DFT results

1. NbS2 in P63/mmc: optB88-vdW (remark: doubtful: it includes the strain energy of another functional's geometry) ΔH_f -1.25 eV/atom [experimental value: NbS2 (phase not stated): formation enthalpy -356 kJ/mol (298.15 K)]
2. La3Y2Mg in P4/mmm: r²SCAN μ_0M_s 0.053 T, spin polarization at the Fermi level 18 %
3. ZnBeO2 in I-42d, temperature: 300: r²SCAN phonon thermal conductivity κ_ph in the direction where it is highest, from the Boltzmann equation with r2SCAN at 300 K 28.38 W m-1 K-1, average LTC at 300 K excluding isotope scattering, from r2SCAN Boltzmann transport calculations 28.27 W m-1 K-1, Γ_4ph/Γ_total of heat-carrying phonons at 300 K (r2SCAN, BTE) 4.3 %, κ-weighted median phonon MFP (r2SCAN, BTE, 300 K) 164.9 nm, r2SCAN phonon thermal conductivity in the a direction at 300 K from Boltzmann transport theory 28.38 W m-1 K-1, lattice thermal conductivity along the b axis at 300 K (BTE, r2SCAN) 28.38 W m-1 K-1
4. ScNi5 in F-43m: r²SCAN calculated band gap 0.00 eV
5. NaInTe2 in I-42d, light: 520, lifetime: 1, gap: HSE06, bands: semilocal: a photovoltaic cell's simulation (drift-diffusion, with HSE06's gap and AMSET on r²SCAN's bands) monochromatic cell efficiency η at 520 nm 48.6 %, V_oc under 520 nm laser irradiation 1.53 V, short-circuit current per unit incident power under 520 nm laser illumination 374 mA/W, J–V curve fill factor at a laser wavelength of 520 nm 85 %
6. AgAuBr2Cl2 in C2/c: r²SCAN+rVV10 in-plane conduction-band effective mass 1.4 mₑ, density of states effective mass for electrons 1.4 mₑ, effective density of states in the conduction band at 300 K 4.2e+19 cm^-3, energy separation between the two lowest conduction bands 0.35 eV, valence-band hole effective mass 2.9 mₑ, effective hole mass in the layer plane 2.4 mₑ
7. a-La-Te-O (cation ratio La:Te = 27:73): r²SCAN+rVV10 (remark: a learned potential made the glass) specific heat capacity in the harmonic approximation at 100 K 0.185 J/(g K), specific heat capacity in the harmonic approximation at 150 K 0.250 J/(g K), specific heat capacity in the harmonic approximation at 200 K 0.296 J/(g K), specific heat capacity in the harmonic approximation at 250 K 0.330 J/(g K), specific heat capacity in the harmonic approximation at 300 K 0.355 J/(g K), specific heat capacity in the harmonic approximation at 400 K 0.387 J/(g K)
8. Ba16Nb5N19 in P-1: r²SCAN 5p orbital population per Ba atom (occupied states) 5.9, mean energy of the filled barium 5p states measured from the valence band edge -12.32 eV, 4d orbital population per Nb atom (occupied states) 3.4, mean energy of the filled niobium 4d states measured from the valence band edge -2.38 eV, 2p orbital population per N atom (occupied states) 4.4, mean energy of the filled nitrogen 2p states measured from the valence band edge -1.39 eV
9. CsRbTcI6 in P312: r²SCAN+rVV10 calculated smallest direct band-gap energy E_g,dir 1.48 eV, calculated band gap in the presence of spin-orbit coupling 1.27 eV
10. Sc2Au8Al in Immm: r²SCAN modulus of the aluminum nuclear quadrupole coupling e²Qq/h 13.3 MHz, highest nuclear quadrupole resonance frequency of aluminum 3.92 MHz
11. AgMgGaF6 in P-31c, 300 K: r²SCAN size of cubic forces relative to harmonic forces in per cent for classical thermal motion 20, percentage contribution of four-phonon processes to the scattering of heat-carrying phonons 16, coherence contribution to lattice thermal conductivity in percent 16
12. SrMg2Cu4 in I4/mcm: r²SCAN ε_2^inter(0.5 eV) 84, ε_2^inter(0.75 eV) 42, ε_2^inter(1 eV) 29, ε_2^inter(1.25 eV) 19, ε_2^inter(1.5 eV) 14, ε_2^inter(2 eV) 8.3
13. HfO2 in Pca21, Ca migration by the interstitial mechanism, polar orthorhombic, charge +2: r²SCAN (remark: r2SCAN's barrier changed by +0.47 eV from the smaller supercell to the larger, so it may not be converged in the cell's size) migration barrier E_m in the [0 0 1] direction 2.17 eV, upper limit on E_mig for (0 1 0) in-plane diffusion 2.30 eV, upper limit of the migration energy for three-dimensional diffusion 2.58 eV
14. Ti2NbN in R-3m: r²SCAN bare conduction-electron plasma energy E_p 4.26 eV, minimum unscreened ħω_p over polarizations 3.68 eV, lowest volume plasmon energy E_p 17.13 eV, solar absorptance α_s (opaque) 42 %, visible light transmission (VLT) through a 10 nm film 22 %, bandwidth of hyperbolic dispersion 0.00 eV
15. SrZn2GaSi in I4mm: HSE12s calculated band gap 0.00 eV
16. K2InGaS4 in I-4: r²SCAN ΔH_f -1.18 eV/atom